First-principles data

Q: What does PBEsol give for Cl₆InNa₂Sc (#146)?
A: The min. optical phonon freq. at Γ (imag. as negative) is 47.86 1/cm, the orientationally averaged electronic relative permittivity εr,∞ is 3.494, the directionally averaged long-wavelength refractive index is 1.869 and the birefringence Δn (ne − no) is 0.011.

Task: estimate the PBEsol result for Ge₃In₂O₁₂Rb₂Si (#1).
Answer: min. optical phonon freq. at Γ (imag. as negative) 56.90 1/cm, orientationally averaged electronic relative permittivity εr,∞ 3.548 and directionally averaged long-wavelength refractive index 1.884

Task: estimate the PBEsol result for Na2RuBr6 (Fm-3m).
Answer: min. optical phonon freq. at Γ (imag. as negative) -57.10 1/cm

Q: What does r2SCAN give for SrPb3S4 (R-3m) (-0.5% uniaxial strain along [1-100])?
A: The min. optical phonon freq. at Γ (imag. as negative) is 33.16 1/cm.